DFT (r2SCAN) gives Pd2PtGe4 [C2/m, no. 12] a C46 of 18.4 GPa.
DFT (r2SCAN) gives Na3Ca3GaP4 [P6_3mc, no. 186] a ΔHf of -0.97 eV per atom.
r²SCAN+rVV10 predicts that SrO2(001)/K3AuO(110), coincidence cell 2 has an ideal work of separation (W_sep) of 0.258 J/m^2, a closest atomic contact across the interface of 2.51 Å and an interface dipole of 0.807 eV.
Boltzmann equation in r²SCAN predicts that SrSn2P2 [R-3m, no. 166] (remark: without scattering by electrons) has a max-to-min anisotropy ratio of the phonon thermal conductivity at 300 K from r²SCAN BTE calculations of 2.07, a κ_lat along the lowest-conductivity axis (T = 300 K, r2SCAN+rVV10) of 3.71 W/(m·K) and an average lattice thermal conductivity at 300 K from the Boltzmann transport equation with r2SCAN of 6.34 W/(m·K).
r²SCAN+U and HSE06 predicts that Ba3Fe2TiO9 [P6_3mc, no. 186] (remark: signs depend on the cell's orientation) has a piezoelectric coefficient d15 of -0.8 pC/N, a piezoelectric coefficient d31 of -0.1 pC/N and a piezoelectric coefficient d33 of -6.8 pC/N.
hybrid DFT (HSE06) gives Nb11W [Immm, no. 71] a theoretical band gap of 0.00 eV.
SG4 gives substitutional silicon on the carbon site in HfNb3CN2 [C2, no. 5] (1-in-5 replacement) an electronic DOS in a window of about ±0.4 eV centered on the Fermi energy of 0.425 states/eV per atom.
r²SCAN+U gives KUSi2O7 [P4/mbm] (remark: without LO-TO splitting) a maximum zone-center phonon frequency (no LO-TO splitting) of 1172 cm-1.
DFT (r2SCAN) predicts that Nb4InGaB2 [P-6m2, no. 187] has a plasma frequency of 2.95 eV, a Fermi velocity vF (rms) of 4.32 ×10⁵ m/s, an electrical resistivity times electron MFP of 27.2 ×10⁻¹⁶ Ω m², a minimum plasma frequency of 2.61 eV, a maximum plasma frequency of 3.10 eV and a ρ × λ (best axis) of 26.5 ×10⁻¹⁶ Ω m².
r²SCAN+rVV10 predicts that TlAgSbTe3 [P2_1/m, no. 11] has a tellurium 5p density of states at the Fermi energy per eV per tellurium atom of 0.60.
DFT (r2SCAN) gives Ca2CdP2 [Cmc2_1, no. 36] (calculated at 600 K) a lattice thermal conductivity along the a axis of 1.8 W/(m·K), a phonon thermal conductivity along b of 1.1 W/(m·K) and a κph ∥ c of 1.3 W/(m·K).
DFT (r2SCAN) predicts that the Ba2Fe3PdAs4(113) surface [P4_2/mcm, no. 132] has an E_vac − EF of 3.75 eV.